{"compound": "Sr4Ca3Rh2", "space_group": "C2/m", "method": "r2SCAN", "Rh 4d electron count per atom (filled states)": 9.1, "centre of gravity of the occupied Rh 4d states with respect to the Fermi energy [eV]": -1.59}
{"compound": "Na4LiBiO5", "space_group": "C2/m", "method": "r2SCAN", "me* [m0]": 0.45}
{"compound": "Mg(BH4)2", "space_group": "P42nm", "method": "r2SCAN", "NLO coefficient d_powder [pm/V]": 0.32, "maximum SHG coefficient d for parallel pump and harmonic polarizations [pm/V]": 0.53, "Miller's ratio [pm/V]": 0.076}
{"compound": "Nb3Mo3SnGe", "space_group": "R3", "system": "neutral N interstitial, 32-atom cell", "method": "r2SCAN", "electronic density of states near the Fermi level (within about 0.4 eV) [states/eV per atom]": 0.430}
{"compound": "ThCr2Si2-type SmIr2Si2", "method": "PBEsol+SOC", "magnetic moment per atom [μB/atom]": 1.12}
{"compound": "FeB metallic glass (atomic ratio Fe:B = 70:30)", "method": "r2SCAN", "remark": "a learned potential made the glass", "phonon heat capacity Cv(100 K) in the harmonic approximation [J/g·K]": 0.223, "phonon heat capacity Cv(150 K) in the harmonic approximation [J/g·K]": 0.333, "phonon heat capacity Cv(200 K) in the harmonic approximation [J/g·K]": 0.405, "phonon heat capacity Cv(250 K) in the harmonic approximation [J/g·K]": 0.453, "phonon heat capacity Cv(300 K) in the harmonic approximation [J/g·K]": 0.485, "phonon heat capacity Cv(400 K) in the harmonic approximation [J/g·K]": 0.524}
{"compound": "Cu2(PO4)F", "space_group": "C2/c", "method": "r2SCAN", "magnetic moment per atom [μB/atom]": 0.00}
{"compound": "MgCoIrS4", "space_group": "Imma", "system": "(101)-oriented surface, no spin", "method": "r2SCAN", "surface formation energy [J/m²]": 1.16}
{"compound": "CaCoGa6", "space_group": "P4/mmm", "method": "r2SCAN", "elastic constant C11 [GPa]": 138, "elastic constant C12 [GPa]": 40.6, "elastic constant C13 [GPa]": 61.3, "elastic constant C33 [GPa]": 126, "elastic constant C44 [GPa]": 37.7, "elastic constant C66 [GPa]": 39.7}
{"compound": "Li3AgTh2Te6", "space_group": "C2/m", "method": "r2SCAN+rVV10", "ΔE_hull [meV/atom]": 42, "E_coh per atom [eV per atom]": 4.11, "crystal density [g/cc]": 6.46, "ΔEf with SOC [eV per atom]": -1.123}
{"compound": "Mo2Fe3Co", "space_group": "P63/mmc", "method": "r2SCAN", "ε1 at 633 nm": 4.0, "ε″(633 nm)": 36}
{"compound": "WRu3", "space_group": "P63/mmc", "method": "r2SCAN", "middle principal plasma frequency normalised by the highest": 0.72, "solar-weighted absorptance of a planar surface [%]": 34, "daylight transmittance at a film thickness of 10 nm [%]": 10, "−ε1/ε2 at 633 nm": 0.00, "R at 633 nm [%]": 60, "reflectance difference between polarizations at 633 nm [points]": 1}